Calculated properties

crystal & space group & functional & energy of formation [eV per atom] \\
\hline
Hf2CSn MAX phase & P63/mmc & PET-OMat-S (machine-learned potential) & -0.8 \\
Sr(OH)2·2H2O & Cm, No. 8 & r2SCAN & -1.4 \\
InAl2AsSb2 & I-4m2 & PET-OMAD-S+D3(BJ) (machine-learned potential) & -0.1 \\
Al3PSb2 & P3m1, No. 156 & vdW-DF-C09 & -0.2 \\
ordered Hf0.5Ti1.5AlC & P3m1, No. 156 & PET-OMat-S (machine-learned potential) & -0.7 \\
ordered LiMg0.8Hg0.2 & P2/m, No. 10 & r2SCAN & -0.1 \\
ordered K0.5Na0.5N3 & P4/mcc, No. 124 & PBEsol & -0.2 \\
ordered Ge0.5Si0.5O2 & Cmmm, No. 65 & PBE & -2.1 \\
AuCl8CuRb4 & Cmmm, No. 65 & r²SCAN+D3 & -1.6 \\
InBF4 & I-42m & r2SCAN & -2.7 \\
NiCrVO6 & Cm & r²SCAN+U & -1.9 \\
CaCuSb & P4/nmm & r2SCAN & -0.7 \\